[PET-OMat-S (machine-learned potential)] Al₂CoIr₂Ti₂V in I4̄, #82: K0 = 178 GPa
[r2SCAN+D4 with independent particles and HSE06's gap, where absorption reaches 1 per μm] AsSb₃Te₆ in R3m, #160 (remark: by direct transitions alone, 0.08 eV above the indirect gap): absorption onset (α = 1 μm⁻¹) = 0.53 eV
[r2SCAN] VMoRh3 in C2/c: volume = 14.0 A^3/atom
[r2SCAN+rVV10] K₂S₆Sb₂U in C2/m, #12: energy above the convex hull = 41 meV/atom, cohesive energy (E_coh) = 3.98 eV/atom, density = 4.04 g/cm³, ΔHf (incl. SOC) = -1.077 eV/atom
[r2SCAN] O₁₄Rb₃V₅ in P31m, #157: peak electromechanical coupling k² of the shear thickness mode = 5.0 %, maximum clamped-film piezoelectric constant e31,f = 0.29 C/m2, highest piezoelectric harvester figure of merit = 0.73 GPa
[r2SCAN] cubic Y2O3 in Ia-3, Hf on Y's site next to N on O's site (remark: Hf_Y–N_O(+5) may not be converged): E_bind ((Hf_{Y}-N_{O})⁺⁵ formed from Hf_{Y}⁺¹ + N_{O}⁺⁴, energy cost of separating the pair) = -0.91 eV
[HSE06] IrTiZn₂ in F4̄3m, #216, niobium substitutional on titanium (Nb_{Ti}), 1 of 8 replaced: electronic density of states near the Fermi level (within about 0.4 eV) = 0.524 states/eV per atom
[EAM (force field)] Co₄MoTi₆W in I4/mmm, #139: Voigt–Reuss–Hill shear modulus = 53.37 GPa, Hill-averaged Young's modulus = 142.9 GPa, ω_max(Γ) of the simulation cell = 296.0 cm-1, Ti₃WCo₂–Ti₃MoCo₂ mixing energy (P4/mmm endmembers as reference) = 0.506 meV/atom, ν_VRH = 0.339, longitudinal acoustic velocity (polycrystalline average) = 5.458 km/s
[LDA] Ba₂O₉PbSc₄ in R3̄m, #166 (remark: doubtful: it includes the strain energy of another functional's geometry): ΔEf = -3.47 eV/atom
[r2SCAN+rVV10] Br₈Hg₂RbRu in P1̄, #2: modulus of the ruthenium nuclear quadrupole coupling e²Qq/h = 193 MHz, highest ν_NQR(Ru) = 57.4 MHz
[r2SCAN+rVV10 with HSE06 band edges] Cmce Ga(001) on Amm2 BaTiO3(010) (remark: this method failed a lab check: a barrier's change between two metals on one substrate): Schottky barrier Φn = 0.141 eV, Schottky barrier Φp = 3.37 eV
[r2SCAN] (0001) BaHgSn surface in P6₃/mmc, #194, a half layer of Ba termination above HgSn: E_surf = 0.66 J/m^2